Computed values

Mn1 Te3 Zn2(010) slab in Cc, monoclinic, terminated by Zn2Te2 over ZnMnTe2 and, on the other side, terminated by ZnMnTe2 over ZnMnTe2 by r2SCAN+rVV10 -> mean E_surf 0.46 J/m2, mean tensile surface stress τ (in-plane average) 0.3 N/m